Co1 Mg30 Ni1 O32 (P4/mmm) | r2SCAN+U and HSE06 | clamped-ion dielectric permittivity ε(∞) 3.07 | ionic part of the relative permittivity 6.76 | refractive index 1.75 | birefringence 0.001 | reflectivity below the band gap 0.075 | optical polarizability 58.0 Å³ per formula unit
Bi1 Mg1 O3 (R3) | HSE06 | clamped-ion dielectric permittivity ε(∞) 4.70 | refractive index 2.17 | birefringence 0.140 | reflectivity below the band gap 0.136 | optical polarizability 8.31 Å³ per formula unit
Ag2 O7 S2 (P-1) | HSE06 | clamped-ion dielectric permittivity ε(∞) 2.87 | refractive index 1.70 | birefringence 0.036 | reflectivity below the band gap 0.067 | optical polarizability 13.1 Å³ per formula unit
BaSr4Te5 (I4/mmm) | r2SCAN and r2SCAN+rVV10 | clamped-ion dielectric permittivity ε(∞) 5.38 | ionic part of the relative permittivity 5.24 | refractive index 2.32 | birefringence 0.003 | reflectivity below the band gap 0.158 | optical polarizability 54.4 Å³ per formula unit
Ba3AgUS6 (R-3c) | r2SCAN+rVV10 and PBEsol+U | clamped-ion dielectric permittivity ε(∞) 6.40 | ionic part of the relative permittivity 8.95 | refractive index 2.53 | birefringence 0.113 | reflectivity below the band gap 0.188 | optical polarizability 45.9 Å³ per formula unit
Rb3ZnBr5 (Pnma) | HSE06 | clamped-ion dielectric permittivity ε(∞) 2.77 | refractive index 1.67 | birefringence 0.011 | reflectivity below the band gap 0.062 | optical polarizability 27.3 Å³ per formula unit [lab value: Rb3ZnBr5 (phase not stated): refractive index = 1.656 (at 589 nm)]
Fe1 K1 S2 (C2/c) | r2SCAN and HSE06 | clamped-ion dielectric permittivity ε(∞) 4.51 | ionic part of the relative permittivity 3.79 | refractive index 2.12 | birefringence 0.525 | reflectivity below the band gap 0.129 | optical polarizability 12.9 Å³ per formula unit
Ca1 La4 O13 Si3 (P6_3) | HSE06 | clamped-ion dielectric permittivity ε(∞) 3.37 | refractive index 1.84 | birefringence 0.021 | reflectivity below the band gap 0.087 | optical polarizability 30.4 Å³ per formula unit [lab value: Ca1 La4 O13 Si3 (P63/m): refractive index = 1.857 (single crystal, in the basal plane, Nd-doped laser crystal)]
KSrNb2O6F (Immm) | HSE06 | clamped-ion dielectric permittivity ε(∞) 3.43 | refractive index 1.85 | birefringence 0.198 | reflectivity below the band gap 0.089 | optical polarizability 17.8 Å³ per formula unit
Be1 S5 Zn4 (I-4m2) | HSE06 | clamped-ion dielectric permittivity ε(∞) 5.11 | refractive index 2.26 | birefringence 0.011 | reflectivity below the band gap 0.149 | optical polarizability 25.5 Å³ per formula unit
F3 Ir1 (R-3c) | r²SCAN | clamped-ion dielectric permittivity ε(∞) 4.73 | ionic part of the relative permittivity 1.10 | refractive index 2.18 | birefringence 0.093 | reflectivity below the band gap 0.137 | optical polarizability 6.40 Å³ per formula unit
Ba1 Ho2 O5 Zn1 (Pnma) | HSE06 | clamped-ion dielectric permittivity ε(∞) 4.00 | refractive index 2.00 | birefringence 0.017 | reflectivity below the band gap 0.111 | optical polarizability 14.6 Å³ per formula unit
F8 In2 Sn3 (C2/c) | HSE06 | clamped-ion dielectric permittivity ε(∞) 3.21 | refractive index 1.79 | birefringence 0.153 | reflectivity below the band gap 0.080 | optical polarizability 28.8 Å³ per formula unit
rutile MgF2 (P42/mnm) | r²SCAN | clamped-ion dielectric permittivity ε(∞) 1.95 | min. optical phonon freq. (Γ point) 85 cm⁻¹ | highest optical phonon frequency for q → 0 including the nonanalytic term 623 cm⁻¹ [lab value: electronic permittivity = 1.91 (rutile)]
Ba1 Ga2 O8 Si2 (C2/c) | r²SCAN | clamped-ion dielectric permittivity ε(∞) 2.70 | ionic part of the relative permittivity 5.23 | refractive index 1.64 | birefringence 0.016 | reflectivity below the band gap 0.059 | optical polarizability 16.6 Å³ per formula unit
In2 S1 Te3 Zn1 (P1) | HSE06 | clamped-ion dielectric permittivity ε(∞) 7.62 | refractive index 2.76 | birefringence 0.122 | reflectivity below the band gap 0.219 | optical polarizability 35.7 Å³ per formula unit
Ce7 La4 O20 (P-1) | r²SCAN | clamped-ion dielectric permittivity ε(∞) 5.61 | min. optical phonon freq. (Γ point) 83 cm⁻¹ | highest optical phonon frequency for q → 0 including the nonanalytic term 588 cm⁻¹ | average polar-mode frequency ⟨ω⟩ 203 cm⁻¹
Ag2 O7 W2 (P-1) | r²SCAN | clamped-ion dielectric permittivity ε(∞) 5.01 | ionic part of the relative permittivity 9.09 | refractive index 2.24 | birefringence 0.194 | reflectivity below the band gap 0.146 | optical polarizability 20.5 Å³ per formula unit
Na2Lu2B2TeO10 (P21/c) | r²SCAN | clamped-ion dielectric permittivity ε(∞) 3.23 | ionic part of the relative permittivity 6.34 | refractive index 1.80 | birefringence 0.029 | reflectivity below the band gap 0.081 | optical polarizability 20.2 Å³ per formula unit
Ti3V5O16 (Cm) | r2SCAN+U and HSE06 (remark: has imaginary modes) | clamped-ion dielectric permittivity ε(∞) 5.78 | refractive index 2.40 | birefringence 0.192 | reflectivity below the band gap 0.170 | optical polarizability 38.5 Å³ per formula unit | frequency of the highest polar LO mode 787 cm⁻¹
H-type La2Si2O7 | HSE06 | clamped-ion dielectric permittivity ε(∞) 3.29 | refractive index 1.81 | birefringence 0.034 | reflectivity below the band gap 0.084 | optical polarizability 15.1 Å³ per formula unit [lab value: La2Si2O7 (phase not stated): refractive index = 1.762 (at 589 nm, greatest principal value)]
Nb2 O6 Sn1 (R3m) | HSE06 | clamped-ion dielectric permittivity ε(∞) 5.10 | refractive index 2.26 | birefringence 0.006 | reflectivity below the band gap 0.149 | optical polarizability 17.2 Å³ per formula unit
Fe1 O6 Sb1 Sn1 (P4_2nm) | r2SCAN+U and HSE06 | clamped-ion dielectric permittivity ε(∞) 4.35 | ionic part of the relative permittivity 9.02 | refractive index 2.09 | birefringence 0.117 | reflectivity below the band gap 0.124 | optical polarizability 13.0 Å³ per formula unit
Ba2 Co1 H6 O6 (P2_1/c) | HSE06 | clamped-ion dielectric permittivity ε(∞) 3.00 | refractive index 1.73 | birefringence 0.012 | reflectivity below the band gap 0.072 | optical polarizability 15.3 Å³ per formula unit